At the r²SCAN level, MgGa2Al (P4/mmm) shows an ε_2^inter(3 eV) of 8.0 and an ε_2^inter(5 eV) of 1.7. According to r²SCAN, GaGe3La2Ni4 (P-4m2, No. 115) has an ε_2^inter(0.5 eV) of 78, an ε_2^inter(0.75 eV) of 38, an ε_2^inter(1 eV) of 25, an ε_2^inter(1.25 eV) of 18, an ε_2^inter(1.5 eV) of 16 and an ε_2^inter(2 eV) of 13. According to r2SCAN+rVV10, P2Sb (C2/m, No. 12) has an ε_2^inter(0.5 eV) of 31, an ε_2^inter(0.75 eV) of 36, an ε_2^inter(1 eV) of 17, an ε_2^inter(1.25 eV) of 14, an ε_2^inter(1.5 eV) of 12 and an ε_2^inter(2 eV) of 12. According to r²SCAN, Au3Mg2Sc (P4/mmm, No. 123) has an ε_2^inter(3 eV) of 9.0 and an ε_2^inter(5 eV) of 3.7. At the r²SCAN level, AgCTh3 (Cmcm, No. 63) shows an ε_2^inter(3 eV) of 11 and an ε_2^inter(5 eV) of 5.2. According to r²SCAN, Nb2PtAu2 (Immm) has an ε_2^inter(3 eV) of 16 and an ε_2^inter(5 eV) of 12. According to r²SCAN, In2ScTi (P4/mmm, No. 123) has an ε_2^inter(0.5 eV) of 24, an ε_2^inter(0.75 eV) of 22, an ε_2^inter(1 eV) of 21, an ε_2^inter(1.25 eV) of 21, an ε_2^inter(1.5 eV) of 24 and an ε_2^inter(2 eV) of 15. According to r²SCAN, Ag4Ba2Ga3In (P-4m2, No. 115) has an ε_2^inter(0.5 eV) of 68, an ε_2^inter(0.75 eV) of 37, an ε_2^inter(1 eV) of 31, an ε_2^inter(1.25 eV) of 32, an ε_2^inter(1.5 eV) of 27 and an ε_2^inter(2 eV) of 15. According to r²SCAN, GaMgSn (P-1, No. 2) has an ε_2^inter(0.5 eV) of 89, an ε_2^inter(0.75 eV) of 73, an ε_2^inter(1 eV) of 63, an ε_2^inter(1.25 eV) of 49, an ε_2^inter(1.5 eV) of 41 and an ε_2^inter(2 eV) of 24. At the r²SCAN level, SrNiAs (P-6m2) shows an ε_2^inter(3 eV) of 4.4 and an ε_2^inter(5 eV) of 4.6. At the r2SCAN+rVV10 level, Ir2PtTe6 (C2/m, No. 12) shows an ε_2^inter(3 eV) of 17 and an ε_2^inter(5 eV) of 8.1. At the r²SCAN level, Sr2MgPt4In3 (P-4m2) shows an ε_2^inter(3 eV) of 7.7 and an ε_2^inter(5 eV) of 4.6. According to r²SCAN, ScZr2As3 (C2/m) has an ε_2^inter(0.5 eV) of 41, an ε_2^inter(0.75 eV) of 25, an ε_2^inter(1 eV) of 16, an ε_2^inter(1.25 eV) of 14, an ε_2^inter(1.5 eV) of 12 and an ε_2^inter(2 eV) of 10. At the r²SCAN level, Y3Pt4Ge4 (Immm) shows an ε_2^inter(3 eV) of 16 and an ε_2^inter(5 eV) of 8.6. According to r²SCAN, SrCu2SiP (I4mm) has an ε_2^inter(3 eV) of 12 and an ε_2^inter(5 eV) of 8.4. At the r²SCAN level, Ga12La4Pd (Im-3m, No. 229) shows an ε_2^inter(3 eV) of 12 and an ε_2^inter(5 eV) of 8.1.